DFT results

compound; symmetry; system; functional; remark; result; measured
Mo2Ti3; I4/mmm, tetragonal; -; r2SCAN+rVV10; the magnetic order is undecided; "largest atom-resolved magnetic moment 0.20 Bohr magnetons; Js 0.09 T; magnitude of the spin polarization at the Fermi level 1 %; energy advantage of parallel spin alignment over the best alternative arrangement 2 meV per magnetic atom"; -
Al8Cu4Rh3Co; Imm2, orthorhombic; +1.5% (001) biaxial strain; HSE06 hybrid DFT; -; density of states within about 0.4 eV of the Fermi energy 0.087 states/eV per atom; -
Rh2ScP2; I4/mmm, tetragonal; -; r2SCAN meta-GGA; -; product of resistivity and electron mean free path along the least favourable axis 31.4 ×10⁻¹⁶ Ω m²; -
EuIn11Ge6Te35I; P1; -; r2SCAN+rVV10; -; volume per atom 38.5 A^3/atom; -
ZnFeO5As; P2_12_12_1, orthorhombic; -; r2SCAN+U; -; volume per atom 12.7 A^3/atom; -
FeBaN3; Amm2, orthorhombic; -; r2SCAN meta-GGA; -; "largest atom-resolved magnetic moment 2.06 Bohr magnetons; Js 0.00 T; energy advantage of parallel spin alignment over the best alternative arrangement -179 meV per magnetic atom"; -
SnGaKSe4; I222, orthorhombic; -; HSE06 hybrid DFT; -; theoretical minimum direct band gap 2.83 eV; SnGaKSe4 (γ, cubic, Pa-3): band gap 2.1 eV
Al12Fe7; P-1, triclinic; -; r2SCAN meta-GGA; -; d ln M/d ln V 1.38; -
IrV2Nb; P4_2/mmc, tetragonal; -; r2SCAN meta-GGA; -; "colour parameter L* 85; a* (CIELAB colour) -1; yellowness (b*) 3; chroma in the CIE L*a*b* colour space 3"; -
MgGaAl; Imma; -; r2SCAN meta-GGA; -; ΔEf -0.04 eV/atom; -
Na2Te5; C2/m, monoclinic; -; DFT (PBEsol); -; volume per atom 32.3 A^3/atom; -
Ca3Ni2V3O12; I-42d; -; r2SCAN+U; -; "energy above the hull (EAH) 0.0 meV per atom; density 4.08 g/cc"; -
PtY4PSe2; P2/m, monoclinic; -; r2SCAN meta-GGA; -; product of resistivity and electron mean free path along the least favourable axis 32.2 ×10⁻¹⁶ Ω m²; -
MgBa2SbAs; Cmc2_1, orthorhombic; -; HSE06 + spin-orbit coupling; -; "number density of carriers of each sign without doping at 600 K 1.9e+14 cm⁻³; number density of carriers of each sign without doping at 900 K 2.3e+16 cm⁻³"; -
TiNi/InGaP2(001) contact; -; -; r2SCAN with HSE06 band edges; this method failed its lab check; "electron injection barrier 0.72 eV; hole injection barrier 1.02 eV"; -
Ba2Ag2NiO2Se2; I4/mmm; -; r2SCAN meta-GGA; -; "C11 131 GPa; C12 65.5 GPa; C13 47.6 GPa; C33 75.0 GPa; C44 38.6 GPa; C66 54.0 GPa"; -